DFT results

- double perovskite Sr2LuBiO6: DFT (r2SCAN) static εr 18